Calculated properties

Calculations on CmVO₃ [Pnma, orthorhombic] with r2SCAN+U yield a valence band effective density of states N_v at 300 K of 1.2e+20 cm^-3, a valence-band separation E_v1 − E_v2 within the VBM spin channel of 0.02 eV and an energy spacing ΔE between the α- and β-spin valence-band tops of 1.50 eV. With r2SCAN, we obtain for RbCu(CO₃)₂ [R-3, rhombohedral] a valence band effective density of states N_v at 300 K of 7.1e+20 cm^-3, a valence-band separation E_v1 − E_v2 within the VBM spin channel of 0.10 eV and an energy spacing ΔE between the α- and β-spin valence-band tops of 0.01 eV. Calculations on monoclinic KYbW₂O₈ with r2SCAN yield a valence band effective density of states N_v at 300 K of 2.9e+20 cm^-3, a valence-band separation E_v1 − E_v2 within the VBM spin channel of 0.00 eV and an energy spacing ΔE between the α- and β-spin valence-band tops of 0.25 eV. With r2SCAN, we obtain for Na₂CuV₂O₄F₆·2H₂O [P2₁/c, monoclinic] a valence band effective density of states N_v at 300 K of 7.8e+20 cm^-3, a valence-band separation E_v1 − E_v2 within the VBM spin channel of 0.00 eV and an energy spacing ΔE between the α- and β-spin valence-band tops of 0.48 eV. Calculations on (O2)SnF5 [C2] with r2SCAN+rVV10 yield a valence band effective density of states N_v at 300 K of 1.8e+21 cm^-3, a valence-band separation E_v1 − E_v2 within the VBM spin channel of 0.34 eV and an energy spacing ΔE between the α- and β-spin valence-band tops of 0.39 eV. Calculations on K2NaRuCl6 [C2/m] with r2SCAN+rVV10 yield a valence band effective density of states N_v at 300 K of 9.4e+19 cm^-3, a valence-band separation E_v1 − E_v2 within the VBM spin channel of 0.13 eV and an energy spacing ΔE between the α- and β-spin valence-band tops of 0.34 eV. With r2SCAN, we obtain for TlLaCu₂F₈ [I422, tetragonal] a valence band effective density of states N_v at 300 K of 1e+21 cm^-3, a valence-band separation E_v1 − E_v2 within the VBM spin channel of 0.36 eV and an energy spacing ΔE between the α- and β-spin valence-band tops of 0.03 eV. Calculations on K₃Gd₃P₄S₁₆ [C2/c, monoclinic] with r2SCAN+rVV10 yield a valence band effective density of states N_v at 300 K of 2.8e+20 cm^-3, a valence-band separation E_v1 − E_v2 within the VBM spin channel of 0.00 eV and an energy spacing ΔE between the α- and β-spin valence-band tops of 0.04 eV. With r2SCAN+U, we obtain for Li₂Mn₃GeO₈ [C2/m, monoclinic] a valence band effective density of states N_v at 300 K of 2.2e+20 cm^-3, a valence-band separation E_v1 − E_v2 within the VBM spin channel of 1.63 eV and an energy spacing ΔE between the α- and β-spin valence-band tops of 0.03 eV. With r2SCAN, we obtain for IrTa(PO₄)₃ [P1, triclinic] a valence band effective density of states N_v at 300 K of 2.9e+20 cm^-3, a valence-band separation E_v1 − E_v2 within the VBM spin channel of 0.04 eV and an energy spacing ΔE between the α- and β-spin valence-band tops of 0.23 eV. With r2SCAN+U+rVV10, we obtain for MnO2 [R-3m] a valence band effective density of states N_v at 300 K of 1.1e+21 cm^-3, a valence-band separation E_v1 − E_v2 within the VBM spin channel of 0.01 eV and an energy spacing ΔE between the α- and β-spin valence-band tops of 0.19 eV.